compound  space group  method  result
La2YInN  P4/mmm  PET-OMAD-S (machine-learned potential)  unit cell volume 124.7 Å³; number of formula units Z 1
CsBa4Au5  Cmcm  PBE  unit-cell volume (40 atoms) 1429 Å³